Calculated properties

Q: What does r2SCAN with HSE06 band edges give for F on O's site in calcite-type ScBO3 (R-3c)?
A: The emission FWHM at 300 K for hole capture in charge state 0 is 0.74 eV.

Task: estimate the DFT-HSE06 result for the Ce<sub>Ga</sub> defect in β-Ga<sub>2</sub>O<sub>3</sub> (C2/m, No. 12) (site 4i at 0.34 0 0.19) (remark: further charges may be stable).
Answer: emission FWHM at 300 K for hole capture in charge state 0 0.70 eV

Q: What does r2SCAN with HSE06 band edges give for the Te<sub>Sb</sub> defect in Ca<sub>3</sub>SbBO<sub>3</sub> (P6<sub>3</sub>/mmc, No. 194)?
A: The emission FWHM at 300 K for hole capture in charge state 0 is 0.39 eV.

Task: estimate the r2SCAN with HSE06 band edges result for Co on Ta's site in monoclinic LaTaO4 (P21/c).
Answer: emission FWHM at 300 K for hole capture in charge state -3 0.61 eV

Task: estimate the r2SCAN with HSE06 band edges result for the La<sub>Sr</sub> defect in Zr<sub>3</sub>Sr<sub>2</sub>O<sub>8</sub> (C2/m, No. 12) (remark: further charges may be stable).
Answer: emission FWHM at 300 K for hole capture in charge state 0 0.61 eV

Q: What does r2SCAN with HSE06 band edges give for La on Ba's site in Ba3Sc4O9 (R-3m) (site 6c at 0 0 0.42)?
A: The emission FWHM at 300 K for hole capture in charge state 0 is 0.50 eV.

Task: estimate the r2SCAN+rVV10 with HSE06 band edges result for the Ge<sub>Sb</sub> defect in antimonselite (Sb<sub>2</sub>Se<sub>3</sub>) (site 4c at 0.36 0.25 0.96).
Answer: 300 K emission peak width (FWHM) for capture of a CBM electron by the 0 charge state 0.34 eV

Task: estimate the r2SCAN+rVV10 with HSE06 band edges result for In vacancy in Rb6InP3S14 (C2/c).
Answer: 300 K emission peak width (FWHM) for capture of a CBM electron by the 0 charge state 0.55 eV

Q: What does r2SCAN with HSE06 band edges give for the Si<sub>Zn</sub> defect in ZnSiAsP (Cc, No. 9)?
A: The emission FWHM at 300 K for hole capture in charge state +1 is 0.28 eV.

Task: estimate the r2SCAN with HSE06 band edges result for the Li<sub>Zn</sub> defect in wurtz-kesterite SnZnLi<sub>2</sub>Se<sub>4</sub>.
Answer: 300 K emission peak width (FWHM) for capture of a CBM electron by the 0 charge state 0.34 eV

Task: estimate the r2SCAN with HSE06 band edges result for the Vac<sub>N</sub> defect in Al<sub>7</sub>YN<sub>8</sub> (Cm, No. 8) (site 2a at 0.7 0 0.01) (remark: further charges may be stable).
Answer: 300 K emission peak width (FWHM) for capture of a CBM electron by the +2 charge state 0.62 eV

Q: What does r2SCAN with HSE06 band edges give for La on Ba's site in Ba4Ta2O9 (P63/m) (site 2b at 0 0 0) (remark: further charges may be stable)?
A: The emission FWHM at 300 K for hole capture in charge state 0 is 0.68 eV.

Task: estimate the r2SCAN with HSE06 band edges result for the Te<sub>In</sub> defect in In<sub>6</sub>TeO<sub>12</sub> (R-3, No. 148) (remark: further charges may be stable).
Answer: emission FWHM at 300 K for hole capture in charge state +1 0.57 eV

Q: What does r2SCAN with HSE06 band edges give for the N<sub>O</sub> defect in cubic perovskite SrSiO<sub>3</sub>?
A: The 300 K emission peak width (FWHM) for capture of a CBM electron by the 0 charge state is 0.78 eV.

Q: What does r2SCAN with HSE06 band edges give for the Sn<sub>In</sub> defect in NbInSr<sub>2</sub>O<sub>6</sub> (P2<sub>1</sub>/c, No. 14)?
A: The emission FWHM at 300 K for hole capture in charge state 0 is 0.64 eV.

Q: What does r2SCAN+rVV10 with HSE06 band edges give for the O<sub>F</sub> defect in CH<sub>10</sub>AlFN<sub>2</sub>O<sub>6</sub>P<sub>2</sub> (Cmcm, No. 63) (remark: further charges may be stable)?
A: The 300 K emission peak width (FWHM) for capture of a CBM electron by the 0 charge state is 0.92 eV.

Q: What does r2SCAN with HSE06 band edges give for interstitial V in BiVO4 (Pbcn) (remark: further charges may be stable)?
A: The emission FWHM at 300 K for hole capture in charge state +3 is 0.61 eV.

Q: What does r2SCAN with HSE06 band edges give for the F<sub>O</sub> defect in GeSe<sub>2</sub>O<sub>6</sub> (Pa-3, No. 205)?
A: The emission FWHM at 300 K for hole capture in charge state 0 is 0.72 eV.

Task: estimate the r2SCAN+rVV10 with HSE06 band edges result for the Mg<sub>Pr</sub> defect in PrNaTe<sub>2</sub> (Fd-3m, No. 227) (remark: further charges may be stable).
Answer: 300 K emission peak width (FWHM) for capture of a CBM electron by the 0 charge state 0.40 eV

Task: estimate the r2SCAN+rVV10 with HSE06 band edges result for C on P's site in BaP4Te2 (Pnma) (site 8d at 0.07 0.01 0.46).
Answer: 300 K emission peak width (FWHM) for capture of a CBM electron by the 0 charge state 0.32 eV

Q: What does r2SCAN with HSE06 band edges give for the N<sub>O</sub> defect in theta-Al<sub>2</sub>O<sub>3</sub> (site 4i at 0.5 0 0.76)?
A: The emission FWHM at 300 K for hole capture in charge state -1 is 0.79 eV.

Q: What does r2SCAN with HSE06 band edges give for the Te<sub>I</sub> defect in Bi<sub>2</sub>NdO<sub>4</sub>I (P4/mmm, No. 123)?
A: The 300 K emission peak width (FWHM) for capture of a CBM electron by the 0 charge state is 0.34 eV.

Task: estimate the r2SCAN+rVV10 with HSE06 band edges result for the As<sub>Se</sub> defect in Ga<sub>5</sub>As<sub>3</sub>Se<sub>3</sub> (Pmm2, No. 25) (site 2h at 0.5 0.35 0.28) (remark: further charges may be stable).
Answer: 300 K emission peak width (FWHM) for capture of a CBM electron by the 0 charge state 0.34 eV

Q: What does r2SCAN with HSE06 band edges give for the Ni<sub>Ge</sub> defect in Ge<sub>2</sub>ON<sub>2</sub> (Cmc2<sub>1</sub>, No. 36)?
A: The 300 K emission peak width (FWHM) for capture of a CBM electron by the 0 charge state is 0.50 eV.

Task: estimate the r2SCAN+rVV10 with HSE06 band edges result for a Nd atom occupying a Pd lattice site in PdI₂O₆ (Pbca, No. 61) (remark: further charges may be stable).
Answer: emission FWHM at 300 K for hole capture in charge state 0 0.49 eV

Task: estimate the r2SCAN with HSE06 band edges result for the Vac<sub>Lu</sub> defect in NbLuO<sub>4</sub> (P2/c, No. 13) (remark: further charges may be stable).
Answer: 300 K emission peak width (FWHM) for capture of a CBM electron by the 0 charge state 0.76 eV

Task: estimate the r2SCAN with HSE06 band edges result for the Mg<sub>La</sub> defect in La<sub>2</sub>Si<sub>2</sub>O<sub>7</sub> (C2/m, No. 12) (remark: further charges may be stable).
Answer: 300 K emission peak width (FWHM) for capture of a CBM electron by the 0 charge state 0.77 eV

Q: What does r2SCAN with HSE06 band edges give for the Ce<sub>Ga</sub> defect in GaF<sub>3</sub> (R-3c, No. 167)?
A: The emission FWHM at 300 K for hole capture in charge state 0 is 0.77 eV.

Q: What does r2SCAN with HSE06 band edges give for the Sn<sub>Bi</sub> defect in VBiCa<sub>2</sub>O<sub>6</sub> (Cmc2<sub>1</sub>, No. 36)?
A: The emission FWHM at 300 K for hole capture in charge state -1 is 0.60 eV.

Task: estimate the r2SCAN with HSE06 band edges result for the Vac<sub>Ba</sub> defect in SrBa<sub>2</sub>TeO<sub>6</sub> (R-3, No. 148) (remark: further charges may be stable).
Answer: 300 K emission peak width (FWHM) for capture of a CBM electron by the -1 charge state 0.73 eV

Q: What does r2SCAN with HSE06 band edges give for the Vac<sub>O</sub> defect in langasite-type SnGa<sub>5</sub>La<sub>3</sub>O<sub>14</sub> (site 6g at 0.08 0.23 0.76) (remark: further charges may be stable; By its imaginary polar vibration the perfect crystal would distort at 0 K, and these numbers are for the undistorted form)?
A: The emission FWHM at 300 K for hole capture in charge state 0 is 0.67 eV.

Task: estimate the r2SCAN with HSE06 band edges result for the Nb<sub>Li</sub> defect in Nb<sub>3</sub>LiO<sub>8</sub> (Cmcm, No. 63) (remark: further charges may be stable).
Answer: emission FWHM at 300 K for hole capture in charge state +3 0.67 eV